Calculated properties

| formula | space group | theory | formation energy [eV atom⁻¹] |
|---|---|---|---|
| Sr2InIO6 | C2/m | r²SCAN | -1.84 |
| cesium aluminate | I41/amd | mBEEF | -2.80 |